DFT results

At the MACE-MPA-0 (machine-learned potential) level, Na2CdSnSe2S2 (C2) shows a unit cell volume of 472.4 Å³ and a number of formula units Z of 2.
At the r2SCAN level, monoclinic cesium tetrafluoroarsenite (CsAsF₄) (C2) shows a unit cell volume of 252.6 Å³ and a number of atoms in the cell of 12.
At the HSEsol level, LiCd2GaS4 (I-4) shows a unit cell volume (16 atoms) of 349.3 Å³.
According to PBE, IrAgCu4 (Pm) has a unit cell volume (6 atoms) of 80.09 Å³ and a volume per atom of 13.35 Å³.
At the SevenNet-l3i5 (machine-learned potential) level, trigonal SnGeSi (P3̄m1) shows a unit cell volume of 155.4 Å³, a number of formula units Z of 2 and a volume per atom of 25.90 Å³.
At the r2SCAN level, In3Ga2As4Bi (R3m) shows a unit cell volume (hexagonal axes, 30 atoms) of 839.4 Å³ and a volume per atom of 27.98 Å³.
At the PBE+U level, tetragonal BaCo₂F₈ (I4/mmm) shows a unit cell volume (22 atoms) of 555.7 Å³ and a volume per atom of 25.26 Å³.
According to r2SCAN, orthorhombic CsPuSbO₆ (Imma) has a unit cell volume (Z = 4) of 608.8 Å³.
According to LDA, monoclinic ZrMoS₄ (Pm) has a unit cell volume of 109.8 Å³, a number of formula units Z of 1 and a volume per atom of 18.29 Å³.
According to PET-OMat-S (machine-learned potential), rhombohedral Mg₂Zn₅Se₂Te₅ (R3m) has a unit cell volume (hexagonal axes) of 1218 Å³ and a number of atoms in the cell of 42.
According to MACE-MPA-0 (machine-learned potential), cubic ZnSb₂ (Pa3̄) has a unit cell volume (Z = 4) of 305.4 Å³.
At the HSE06 level, monoclinic Zr₄CuPd₃Al₄ (P2/m) shows a unit cell volume of 203.3 Å³, a number of atoms in the cell of 12 and a volume per atom of 16.94 Å³.
According to PET-OMat-S (machine-learned potential), rhombohedral hafnium indium carbide (Hf₂InC) (R3̄m) has a unit cell volume (hexagonal axes) of 213.3 Å³ and a number of atoms in the cell of 12.
At the r2SCAN+rVV10 level, rhombohedral ditin trisulfide (Sn₂S₃) (R3̄m) shows a unit cell volume (hexagonal axes, Z = 3) of 346.1 Å³.
At the PBE level, tetragonal Mg₃Au₂In₄ (I4/mmm) shows a unit cell volume (18 atoms) of 405.4 Å³.
At the r2SCAN level, orthorhombic KRbCo₄Se₄ (Cmmm) (remark: doubtful: it relaxed to a cell whose proportions differ from the given one's by over 8%) shows a unit cell volume of 428.2 Å³, a number of formula units Z of 2 and a volume per atom of 21.41 Å³.